Crystal & Symmetry & Functional & Result \\
\hline
hexagonal close-packed Al & - & r2SCAN & unit cell volume (2 atoms) 32.06 Å³ \\
MgO$_3$Sn & Cmcm & r2SCAN & unit cell volume 216.3 Å³; number of atoms in the cell 20 \\
CN$_2$NbW$_2$ & P-6m2 & PET-OMAD-S (machine-learned potential) & unit cell volume 62.10 Å³; number of atoms in the cell 6; volume per atom 10.35 Å³ \\
FeF3 & Pm-3m & r2SCAN & unit cell volume (4 atoms) 57.43 Å³; volume per atom 14.36 Å³ \\
Ba$_2$S$_3$Sr & P-3m1 & HSE06 & unit cell volume 186.2 Å³; number of formula units Z 1 \\
ZrTiSnTe6 & P3m1 & r2SCAN+D3(BJ) & unit cell volume 272.0 Å³; number of formula units Z 1; volume per atom 30.22 Å³ \\
chalcopyrite CaGeN$_2$ & - & PET-OMat-S (machine-learned potential) & unit cell volume (Z = 4) 217.7 Å³ \\
Ag$_8$Cd$_{15}$Ga$_8$GeS$_{32}$ & P1 & r2SCANh & unit cell volume 1501 Å³; number of atoms in the cell 64 \\